Task: estimate the r²SCAN+rVV10 result for cubic CaTe(100) deposited on rock-salt PbPo(100).
Answer: work of separation 0.733 J/m^2, closest atomic contact across the interface 3.24 Å and interface dipole potential -0.444 eV

Q: What does r²SCAN+rVV10 with HSE06 band edges give for Hf incorporated on the Ac sublattice (HfAc) in hexagonal AcCl3 in P63/m, hexagonal (remark: further charges may be stable)?
A: The number of unpaired spins in charge state +1 is 0.00, the number of unpaired spins in charge state 0 is 1 and the number of unpaired spins in charge state -1 is 2.

Task: estimate the r²SCAN result for rhombohedral NaLaTl2I6 in R3, rhombohedral.
Answer: C33 14.90 GPa, C44 5.35 GPa, Hill-averaged Poisson ratio 0.368, polycrystalline longitudinal sound velocity 1.973 km s⁻¹, S-wave velocity of the polycrystalline material 0.901 km s⁻¹ and Debye temperature derived from elastic moduli 84.58 K

Q: What does r²SCAN give for hexagonal MoAlCN in P63mc, hexagonal?
A: The magnetization M is 0.00 μB per atom.

Q: What does r²SCAN give for rhombohedral Fe5Al2 in R-3m, rhombohedral?
A: The a-axis lattice constant is 4.096 Å and the unit-cell parameter c is 17.59 Å.

Q: What does PBEsol give for rhombohedral Ga4Al3P3Sb4 in R3m, rhombohedral ((0001)-plane biaxial strain: +0.8%)?
A: The total energy per atom referenced to zero strain is 1.222 meV/atom and the ⟨σ∥⟩ (tension positive) is 1.038 GPa.

Task: estimate the DD-RSH-CAM result for S on Hg's site in HgCdS2 in Pmn21 (remark: further charges may be stable).
Answer: ε(+3/+2) − Ev 0.32 eV, Ec − ε(+3/+2) 1.28 eV, ε(+2/+1) − Ev 0.41 eV, Ec − ε(+2/+1) 1.19 eV, ε(+1/0) − Ev 0.88 eV and Ec − ε(+1/0) 0.72 eV

Q: What does PBEsol give for tetragonal Ta3Cu2 in I4/mmm, tetragonal?
A: The wavenumber of the lowest-lying optical phonon at the Brillouin zone centre (negative if imaginary) is 99.58 cm^-1.

Q: What does r²SCAN give for kesterite Ag2ZnGeS4?
A: The elastic constant C11 is 86.1 GPa, the elastic constant C12 is 59.0 GPa, the elastic constant C13 is 57.7 GPa, the elastic constant C33 is 76.0 GPa, the elastic constant C44 is 21.5 GPa and the elastic constant C66 is 30.2 GPa.

Task: estimate the SCAN result for SrY2Se4 in P2/m.
Answer: ΔEf -2.22 eV atom⁻¹

Q: What does r²SCAN+rVV10 give for cubic NaBr(100) deposited on trigonal CaMg2N2(0001)?
A: The work of separation is 0.285 J/m^2, the closest atomic contact across the interface is 2.90 Å and the interface dipole potential is -0.180 eV.

Q: What does r²SCAN+U shifted to the HSE06 gap give for LaCeTi2O6 in Pmn21?
A: The refractive index extrapolated to infinite wavelength is 2.35, the high-frequency dielectric constant is 5.52, the index of refraction at 589 nm is 2.90, the long-wavelength birefringence is 0.064 and the photon energy hν at the 1 per micron onset of direct absorption is 2.06 eV.

Q: What does r²SCAN give for monoclinic VCrPt3 in C2/c, monoclinic?
A: The absolute value of eQV_zz/h at the chromium nucleus is 3.51 MHz and the highest nuclear quadrupole resonance frequency of chromium is 1.92 MHz.

Task: estimate the r²SCAN result for orthorhombic Hf3Ti2Cu3 in Immm, orthorhombic.
Answer: hafnium 5d density of states at the Fermi energy per eV per hafnium atom 1.30, titanium 3d density of states at the Fermi energy per eV per titanium atom 0.96 and copper 3d density of states at the Fermi energy per eV per copper atom 0.21

Task: estimate the r²SCAN result for triclinic CuZr2MoN4 in P1, triclinic (remark: the magnetic order is undecided).
Answer: maximum magnetic moment on an individual atom 0.72 Bohr magnetons, magnetization 0.00 T, absolute value of the spin polarization at EF 0.00 % and min(E_non-FM) − EFM -3 meV per magnetic atom

Q: What does r²SCAN+rVV10 with HSE06 band edges give for P-62m Pd2Si(10-10) on R-3m BaNiF6(11-20) (remark: this method failed a lab check: a barrier's change between two metals on one substrate)?
A: The Schottky barrier Φn is 0.54 eV and the Schottky barrier Φp is 3.44 eV.

Task: estimate the r²SCAN+rVV10 result for monoclinic TlSbP2Se6 in P21, monoclinic.
Answer: shear modulus G 10.2 GPa, modulus of elasticity 26.4 GPa, Poisson's ratio ν 0.29, density 5.29 g/cm³, bulk modulus B 21.0 GPa and universal anisotropy index A^U 1.5

Task: estimate the r²SCAN result for monoclinic Y6GeAs2S3 in C2/m, monoclinic.
Answer: number of electrons in occupied 4d states per Y atom 2.0, number of electrons in occupied 4s states per Ge atom 1.3, germanium 4s band centre (filled states only, Fermi level at zero) -8.44 eV, number of electrons in occupied 4p states per Ge atom 3.2, germanium 4p band centre (filled states only, Fermi level at zero) -1.92 eV and number of electrons in occupied 4s states per As atom 1.5

Q: What does r²SCAN give for langasite-type Ca3Ga3TaSi2O14?
A: The ΔEf is -2.91 eV atom⁻¹.

Q: What does r²SCAN give for AgScSe2 in P212121 (at 300 K)?
A: The median phonon mean free path for heat conduction is 5.9 nm, the median phonon group velocity (heat-carrying modes) is 1.7 km s⁻¹ and the median relaxation time of heat-carrying phonons is 4.6 ps.

Q: What does r²SCAN give for ScMg5Ag6 in Immm?
A: The number of electrons in occupied 3d states per Sc atom is 2.0, the scandium 3d band centre (filled states only, Fermi level at zero) is -1.91 eV, the number of electrons in occupied 4d states per Ag atom is 9.9 and the silver 4d band centre (filled states only, Fermi level at zero) is -5.38 eV.

Q: What does r²SCAN give for tetragonal V3Mo2Au in P4/mmm, tetragonal?
A: The computed bandgap is 0.00 eV.

Q: What does r²SCAN+rVV10 give for monoclinic CsRb2KCl4 in P2/m, monoclinic?
A: The principal component of the electric field gradient at the cesium site is -2.85 ×10²¹ V/m², the (Vxx − Vyy)/Vzz at the Cs site is 0.21, the absolute value of eQV_zz/h at the cesium nucleus is 0.236 MHz, the highest nuclear quadrupole resonance frequency of cesium is 0.050 MHz, the principal component of the electric field gradient at the potassium site is 0.40 ×10²¹ V/m² and the (Vxx − Vyy)/Vzz at the K site is 0.35.

Task: estimate the r²SCAN result for triclinic Cs4NaPbNS3 in P-1, triclinic.
Answer: density 4.02 g/cm³, formation energy with respect to competing phases 68 meV/atom and atomization energy per atom 3.00 eV atom⁻¹

Q: What does r²SCAN + spin-orbit coupling give for hole-type charge carriers in cubic PbS2 in Pa-3, cubic (remark: The undoped crystal's own electrons and holes change the coefficient by 10 μV/K or more up to 10¹⁹ per cm³ at 900 K, and the second set's often at heavier doping and lower temperature too. Those values hang on the gap, and on giving electrons and holes the same relaxation time. r2SCAN usually makes a gap too narrow. HSE06 gives these bands a gap of 1.00 eV)?
A: The thermopower S with 1e+18 carriers/cm³ at 600 K is 509 uV/K, the thermopower S with 1e+19 carriers/cm³ at 600 K is 319 uV/K, the thermopower S with 1e+20 carriers/cm³ at 600 K is 146 uV/K and the thermopower S with 1e+21 carriers/cm³ at 600 K is 48 uV/K.

Task: estimate the r²SCAN result for trigonal Hf2Cu4ZnAl in P-3m1, trigonal.
Answer: average QTAIM atomic volume of Hf 14.3 Å3, average QTAIM atomic volume of Cu 16.5 Å3, average QTAIM atomic volume of Zn 14.3 Å3 and average QTAIM atomic volume of Al 10.1 Å3

Task: estimate the r²SCAN result for tetragonal Ti2MoPd in P4/mmm, tetragonal.
Answer: bulk modulus B0 173 GPa

Task: estimate the HSE06 result for F on O's site next to interstitial H in wurtzite ZnO in P63mc.
Answer: metastable ε(+1/0) − Ev 1.18 eV and metastable Ec − ε(+1/0) 1.36 eV

Q: What does r²SCAN give for rhombohedral UNpN4 in R-3m, rhombohedral?
A: The modulus of the Np atomic spin moment with SO coupling is 0.99 Bohr magnetons, the modulus of the N atomic spin moment with SO coupling is 0.11 Bohr magnetons and the total ms (with SOC) is 0.82 μB per formula unit.

Q: What does r²SCAN give for the (010) monoclinic CaCu2SiSeS3 surface in Cm, monoclinic?
A: The E_surf is 0.59 J/m^2.

Q: What does r²SCAN+rVV10 give for KTlRuO4 in P-1?
A: The ΔEf is -1.23 eV atom⁻¹.

Task: estimate the r²SCAN result for the (10-10) surface of AgF in P63/mmc (ending in half a plane of F over Ag).
Answer: E_surf 0.48 J/m^2